Simulation summary

According to r2SCAN+SOC, electrons as charge carriers in orthorhombic WMoS4 (Cmm2) (remark: The undoped crystal's own electrons and holes change the coefficient by 10 μV/K or more up to 10¹⁸ per cm³ at 900 K, and the second set's often at heavier doping and lower temperature too. Those values hang on the gap, and on giving electrons and holes the same relaxation time. r2SCAN usually makes a gap too narrow. HSE06 gives these bands a gap of 1.49 eV) has a highest power factor normalised by the relaxation time at room temperature of 22 ×10¹⁰ W/(m K² s), a highest power factor normalised by the relaxation time at 600 K of 59 ×10¹⁰ W/(m K² s) and a highest power factor normalised by the relaxation time at 900 K of 91 ×10¹⁰ W/(m K² s).